{"formula": "CsNa2TaSe3S", "sg": "Cm", "xc": "HSE06 hybrid DFT", "volume per atom [Å³/atom]": 33}
{"formula": "Ti3RuIr2", "sg": "P4/mmm", "xc": "r2SCAN meta-GGA", "bulk elastic modulus [GPa]": 233}